Computed values

Within perturbation theory (r2SCAN), PbS5 in P21/m (temperature: 300, bands: hse06, carriers: holes, doping: 19) is found to have an electronic permittivity, as AMSET was given it of 9.5.
Within DFT (r2SCAN), Co2PtW in Fm-3m is found to have a gain of a spin spiral over the lowest collinear order of 0.0 meV per magnetic atom, a twist of the spin spiral of 0 ° per nm, an angle from collinear of the spiral's nearest spins that turn of 0.00 ° and a share of a twist's cost that competing couplings take away of 10 %.
Within DFT (r2SCAN), Hf5In5Ti2 in C2/m is found to have an electrons per atom (filled shells, Hf 5d) of 3.1, a band centre from the Fermi level (filled shells, Hf 5d) of -1.87 eV, an electrons per atom (filled shells, Ti 3d) of 2.9, a band centre from the Fermi level (filled shells, Ti 3d) of -1.38 eV, an electrons per atom (filled shells, In 5s) of 1.1 and a band centre from the Fermi level (filled shells, In 5s) of -6.27 eV.
C16H11N3 in P-1 was studied in r2SCAN+rVV10, where its energy above hull equals 217 meV/atom, its cohesive energy equals 5.40 eV/atom and its density equals 1.44 g/cm³.